Simulation summary

r²SCAN gives tetragonal TiTaAl6 (P4/mmm, no. 123) a cell volume (8 atoms) of 125.5 Å³.
HISS gives ZrRuCoAl (F-43m) a cell volume (Z = 4) of 228.2 Å³.
PET-OMAD-S (machine-learned potential) gives CuAu-I GaAlAs2 a cell volume of 91.35 Å³ and a number of atoms in the cell of 4.
rVV10 gives monoclinic As2Se3S (Cm, no. 8) a cell volume (24 atoms) of 605.9 Å³.
PET-OMat-S (machine-learned potential) predicts that tetragonal FeIr4 (I4/m, no. 87) (remark: not the ground state) has a cell volume (Z = 2) of 138.0 Å³.
HSE06 predicts that TaNb4 (I4/m) has a cell volume of 178.6 Å³, a number of atoms in the cell of 10 and a volume per atom of 17.86 Å³.
r²SCAN gives AgMnO4 (I41/a) a cell volume of 293.8 Å³ and a number of atoms in the cell of 24.
r²SCAN+rVV10 predicts that Na2ZnSnSe4 (C2) has a cell volume of 420.2 Å³ and a number of formula units Z of 2.
r²SCAN predicts that Y4N2SeS2 (C2/m) has a cell volume (18 atoms) of 393.8 Å³.
MACE-MPA-0 (machine-learned potential) gives Zr2NiSi3 (Fmmm) a cell volume (48 atoms) of 766.7 Å³.
r²SCAN+D3(BJ) predicts that Mo3S5Te (Cm) has a cell volume of 346.4 Å³ and a number of atoms in the cell of 18.
HSE06 predicts that trigonal Ti2Ni4ZnAl (P-3m1, no. 164) has a cell volume of 104.0 Å³ and a number of atoms in the cell of 8.